{"formula": "Hf2Zr2N3", "sg": "C2/m", "xc": "DFT-PBEsol", "total magnetic moment per formula unit [μ_B]": 0.00}
{"formula": "Fe4CoAlB2", "sg": "I4/mcm", "xc": "DFT-r2SCAN", "magnetic moment [μB/formula unit]": 11.00}
{"formula": "Sr2B", "sg": "P6_3/mmc", "xc": "DFT-r2SCAN", "magnetic moment [μB/formula unit]": 0.00}
{"formula": "La2Ni3CuSb4", "sg": "P-4m2", "xc": "DFT-r2SCAN", "magnetic moment [μB/formula unit]": 0.00}
{"formula": "Y4Al2O9", "sg": "P21/c", "xc": "DFT-r2SCAN", "total magnetic moment [μB/formula unit]": 0.00}
{"formula": "CdZn3O4", "sg": "Cm", "xc": "r²SCAN+rVV10", "total magnetic moment per formula unit [μ_B]": 0.00}
{"formula": "Li2MgTiO4", "sg": "Pc", "xc": "DFT-r2SCAN", "magnetic moment [μB per formula unit]": 0.00}
{"formula": "chalcopyrite LiInTe2", "sg": "I-42d", "xc": "r²SCAN+rVV10", "magnetic moment per formula unit [μB]": 0.00}
{"formula": "Li2ZnGeSe4", "sg": "I-4", "xc": "DFT-PBEsol", "magnetic moment [μB per formula unit]": 0.00}
{"formula": "Cs2TlFeF6", "sg": "Fm-3m", "xc": "WC", "remark": "other calculations of this phase find no net moment", "total spin moment [μB/formula unit]": 5.00}
{"formula": "UCu2Si2", "sg": "I4/mmm", "xc": "HSEsol", "remark": "other calculations of this phase find no net moment", "total spin moment [μB per formula unit]": 2.72}
{"formula": "WRe3Co2B3", "sg": "Amm2", "xc": "DFT-r2SCAN", "magnetic moment [μB per formula unit]": 0.00}
{"formula": "La5CoSn2", "sg": "Pbam", "xc": "DFT-r2SCAN", "total spin moment [μB per formula unit]": 0.00}
{"formula": "Mn5Fe2Ni7", "sg": "P4/mmm", "xc": "mBEEF", "remark": "another spin order may be lower", "net magnetic moment [μB per formula unit]": 31.49}
{"formula": "Co5Ag3", "sg": "Cmmm", "xc": "HISS", "remark": "another spin order may be lower", "net magnetic moment [μB/formula unit]": 9.77}
{"formula": "Dy2RePt3Si4", "sg": "P-4m2", "xc": "HSE12", "remark": "another spin order may be lower", "total spin moment per formula unit [μB]": 10.11}
{"formula": "Fe3Br2Cl6", "sg": "P1", "xc": "DFT-r2SCAN", "total magnetic moment per formula unit [μB]": 6.00}
{"formula": "Sc2SbS3Br3", "sg": "P2_1/m", "xc": "r²SCAN+D4", "total spin moment [μB per formula unit]": 0.00}
{"formula": "PbFe2TiO6", "sg": "R3", "xc": "DFT-PBE", "total spin moment [μB/formula unit]": 0.00}
{"formula": "Fe6OF11", "sg": "Amm2", "xc": "PBE+U", "net moment per formula unit [μB]": 1.01}
{"formula": "CeRh4B4", "sg": "P42/nmc", "xc": "DFT-r2SCAN", "magnetic moment [μB/formula unit]": 0.00}
{"formula": "LaAgRuO4", "sg": "P21/c", "xc": "DFT-r2SCAN", "net magnetic moment [μB per formula unit]": 0.01}
{"formula": "neodymium digermanate (Nd2Ge2O7)", "sg": "Fd-3m", "xc": "DFT-r2SCAN", "remark": "4f moments left out", "net moment per formula unit [μB]": 0.00}
{"formula": "BaMg2F6", "sg": "Fm-3m", "xc": "r²SCAN+rVV10", "net moment per formula unit [μB]": 0.00}
{"formula": "La2MgMnC", "sg": "P4/mmm", "xc": "DFT-r2SCAN", "total spin moment [μB/formula unit]": 0.00}
{"formula": "YCo4Zn", "sg": "F-43m", "xc": "DFT-r2SCAN", "net moment per formula unit [μB]": 5.92}
{"formula": "Co2BeSi", "sg": "Fm-3m", "xc": "DFT-PBEsol", "total magnetic moment [μB per formula unit]": 0.00}
{"formula": "RbHf2Zr4As3Te6", "sg": "C2/m", "xc": "DFT-r2SCAN", "magnetic moment [μB/formula unit]": 0.00}
{"formula": "sodium aluminum dioxide (NaAlO2)", "sg": "Ia-3d", "xc": "DFT-r2SCAN", "net moment per formula unit [μB]": 0.00}
{"formula": "SrGa2Si2O8", "sg": "P2_1/c", "xc": "DFT-r2SCAN", "magnetic moment per formula unit [μB]": 0.00}
{"formula": "Mg4Cu", "sg": "I4/m", "xc": "DFT-r2SCAN", "net moment [μB/formula unit]": 0.00}
{"formula": "CaIr", "sg": "Pm-3m", "xc": "DFT-PBE", "total magnetic moment per formula unit [μ_B]": 0.00}